Calculated properties

Q: What does r2SCAN+U+rVV10 fit to orders, Monte Carlo give for CrVTeBr₃ (#6)?
A: The Curie temperature by the fit to orders is 107 K.